Calculated properties

Crystal  Symmetry  System  Method  Formation energy per atom [eV per atom]  lab value
lanthanum thorium oxide (La3ThO)  Pm-3m  no spin  DFT (r2SCAN)  -1.18  -
PtSbTe  P2_13  -  DFT (r2SCAN)  -0.43  -
lithium copper cobalt oxide (Li6Cu5CoO12)  C2/m  -  DFT (r2SCAN)  -1.32  -
PbSO4  I-42m  -  r2SCANh  -1.58  PbSO4 (BaSO4 type, Pnma): formation enthalpy = -219.9 kcal/mol (298 K)
scandium vanadium oxide (ScVO4)  P2/c  -  r2SCAN+rVV10  -3.15  -
ordered Zr0.5Ti0.5C  P4/nmm  2 + 2 superlattice  PET-OMat-S (machine-learned potential)  -0.82  -
manganese nickel phosphide (MnNiP)  F-43m  -  DFT (r2SCAN)  -0.48  -
B4S6Cl4  P1  -  r2SCAN+D4  -0.61  -
sodium terbium tungsten oxide (Na5TbW4O16)  I4_1/a  -  r2SCAN+rVV10  -2.55  -
MgCu2-type ZrFe2  -  -  DFT (r2SCAN)  -0.20  formation enthalpy = -75 kJ/mol
intermetallic Mg2MnZn  F-43m  -  DFT (r2SCAN)  0.01  -
silver barium bismuth oxide (AgBa2BiO6)  R-3  -  DFT-PBE  -1.45  -